Computed values

| formula | symmetry | case | method | remark | result |
|---|---|---|---|---|---|
| Al2Ge3N4 | R-3m | - | DFT-r2SCAN | - | volume 12.2 Å³/atom |
| CoIn2TeO8 | Cmmm | 300 K | r2SCAN+U | - | cubic forces at classical thermal displacements percent of harmonic 15; four phonon percent of heat carrying phonons scattering 7; tunnelling percent of conductivity 6 |
| cesium hexafluoroosmate(IV) (Cs2OsF6) | P-3m1 | - | DFT-r2SCAN | - | elastic constant (C11) 45.1 GPa; elastic constant (C12) 20.5 GPa; elastic constant (C13) 17.5 GPa; elastic constant (C33) 31.6 GPa; elastic constant (C44) 12.0 GPa; elastic constant (C14) -2.3 GPa |
| calcium palladium iridium oxide (CaPdIrO6) | P-31c | - | DFT-r2SCAN | - | field gradient Vzz (Ca) -1.15 ×10²¹ V/m²; field gradient's asymmetry (Ca) 0.00; quadrupole coupling size (Ca) 1.13 MHz; highest NQR line (Ca) 0.243 MHz; field gradient Vzz (O) -8.55 ×10²¹ V/m²; field gradient's asymmetry (O) 0.76 |
| rubidium lithium yttrium bromide (RbLi2YBr6) | R3 | - | r2SCAN+rVV10 | - | electron mass (in the ab plane) 12 m_e; electron mass (along c) 6.0 m_e |
| niobium vanadium carbide (Nb5VC6) | P-3m1 | - | HSEsol | - | calculated band gap 0.00 eV |
| La4Ni3PtZn2 intermetallic | Cm | - | DFT-r2SCAN | - | longitudinal speed of sound in a polycrystal 3.600 km/s; transverse speed of sound in a polycrystal 1.595 km/s; elastic Debye temperature 194.2 K |
| barium iridium oxide (Ba2IrO4) | I4_1/acd | (001) face, O-terminated, with Ba beneath | DFT-r2SCAN | - | outer atoms move out from slab middle (O) 0.01 Å |
| germanium(IV) sulfate (Ge(SO4)2) | C2/c | - | r2SCAN+rVV10 | - | field gradient Vzz (Ge) -2.92 ×10²¹ V/m²; field gradient's asymmetry (Ge) 0.28; quadrupole coupling size (Ge) 13.8 MHz; highest NQR line (Ge) 2.29 MHz; field gradient Vzz (S) -5.82 ×10²¹ V/m²; field gradient's asymmetry (S) 0.18 |
| inverse Heusler Fe2CoSi | F-43m | +2% biaxial strain in the (001) plane | HSE12s | doubtful: the run may have ended in a false, metastable or unconverged electronic or spin state | density of states within about 0.2 eV of the Fermi level 0.415 states/eV per atom; spin polarisation near the Fermi level -52.57 %; largest spin moment on one atom 3.188 μB |
| NaCuHgHfSSe3 | P1 | - | DFT-HSE06 | - | volume 26.7 Å³/atom |
| scandium aluminum germanide (ScAlGe) | P4/nmm | (100) face, 15.4 Å thick | DFT-HSE06 | - | work function 3.94 eV |